CrZnKTe3 (#11) by r2SCAN+rVV10 shifted to the HSE06 gap => RI (long-wavelength limit) 2.95, clamped-ion dielectric permittivity ε(∞) 8.72, n(589 nm) 3.00, zero-frequency electronic birefringence Δn(0) 0.412, refractive-index anisotropy at 589 nm 0.538, lowest photon energy with direct absorption coefficient α_dir ≥ 1 μm⁻¹ 1.10 eV
LuxBi1−xVO4 (x = 0.125) (#141), chemically disordered alloy by r²SCAN => volume per atom 14.1 Å³ per atom
ReBa2RbO6 (#14) by r²SCAN => EFG Vzz (Rb) -4.59 ×10²¹ V/m², (Vxx − Vyy)/Vzz at the Rb site 0.75, size of the Rb NMR quadrupolar coupling CQ 14.8 MHz, highest nuclear quadrupole resonance frequency of rubidium 8.08 MHz, EFG Vzz (Ba) -9.09 ×10²¹ V/m², (Vxx − Vyy)/Vzz at the Ba site 0.76
wurtzite silicon carbide, H interstitial by r2SCAN with HSE06 band edges => luminescence band width at 300 K for capture of an electron by the defect with charge 0 0.59 eV
Y6PtP2S3 (C2/m) by r²SCAN => shear elastic modulus 51.3 GPa, Young's modulus 129 GPa, ν 0.25, density 5.48 g/cm3, bulk modulus −V(∂P/∂V) 87.3 GPa, elastic anisotropy index Aᵁ 0.57
LuGdO3(001) surface (#62), 5.6 Å thick by HISS => net magnetization 1.40 μB/atom
LaSrPSe (#160) by r2SCAN+rVV10 and r2SCAN => piezoelectric stress coefficient e33 maximized over crystal orientation 0.25 C/m², maximum longitudinal piezoelectric strain constant 2.3 pC/N, largest piezoelectric shear constant d 4.7 pC/N, hydrostatic d coefficient magnitude 0.2 pC/N, piezoelectric voltage constant g33 maximized over crystal orientation 14.2 mV m/N, largest squared thickness coupling factor 0.3 %
Tutton salt Tl2Mn(SeO4)2·6H2O by r2SCAN+U shifted to the HSE06 gap => RI (long-wavelength limit) 1.67, clamped-ion dielectric permittivity ε(∞) 2.80, n(589 nm) 1.70, zero-frequency electronic birefringence Δn(0) 0.009, refractive-index anisotropy at 589 nm 0.009, Abbe number (νd) 40 [experiment: refractive index = 1.6531 (single crystal, at 589 nm, greatest principal value), size of the birefringence = 0.0255 (monoclinic Tutton's salt, single crystal, at 589 nm)]
SrNaP (#189) by r2SCAN+rVV10 and r2SCAN => ⟨ħω_LO⟩ 33 meV
LiSi2N3 (#36) by r²SCAN => √⟨u²⟩ per Cartesian component for Li at 0 K 0.082 angstrom, √⟨u²⟩ per Cartesian component for Si at 0 K 0.038 angstrom, √⟨u²⟩ per Cartesian component for N at 0 K 0.049 angstrom
Ba2YRuO6 (Fm-3m) by r²SCAN => B/G 1.79, longitudinal sound velocity 6.39 km/s, transverse sound velocity 3.62 km/s, vm 4.02 km/s, Debye characteristic temperature 490 K, κL,min 1.3 W/(m K)
LaSiP (#63) by r²SCAN => maximum ρλ over the transport axes 507 ×10⁻¹⁶ Ω m²